First-principles data

Co1 Ir1 Pt14 in Amm2
functional: r²SCAN
N(E_F) with SOC: 1.36 per eV per atom
cohesion energy calculated with SO coupling: 5.17 eV atom⁻¹

Ge3 Lu3 Ru2 in Cmcm
functional: r²SCAN
enthalpy of formation: -0.8 eV atom⁻¹

Br5 Fr2 Ni1 in I4mm
functional: r²SCAN+U+rVV10
Ni–Br nearest-neighbor distance: 2.41 Å
Fr–Br nearest-neighbor distance: 3.74 Å

Si1 Te4 Zr1 in Cmc21
functional: r²SCAN+rVV10 shifted to the HSE06 gap
theoretical E_onset − E_g: 0.39 eV
energy at which direct absorption first reaches 10 per micrometre: 1.61 eV
direct absorption coefficient at 589 nm: 18 per μm
photovoltaic efficiency limit of a 0.5 μm film from direct optical transitions: 20.0 %

La5 N1 S4 in R-3m
functional: r²SCAN
La 5d partial density of states at the Fermi level per eV per La atom: 0.65
La 4f partial density of states at the Fermi level per eV per La atom: 0.15
N 2p partial density of states at the Fermi level per eV per N atom: 0.075
S 3p partial density of states at the Fermi level per eV per S atom: 0.058

Ge1 Pb1 Pt5 in P4/mmm
functional: r²SCAN
mean density of states in a window of roughly ±0.2 eV centred on E_F: 0.138 states/eV per atom
G_H: 59.72 GPa
E_VRH: 162.5 GPa
second-order elastic constant C11: 263.7 GPa
second-order elastic constant C12: 185.5 GPa
second-order elastic constant C13: 147.9 GPa

LiTa2SbO8 in Cmmm
functional: r²SCAN
valence-band separation E_v1 − E_v2: 0.44 eV

Li2 N6 V3 W1 in C2/m
functional: r²SCAN
N(E_F) with SOC: 0.23 per eV per atom
cohesion energy calculated with SO coupling: 5.51 eV atom⁻¹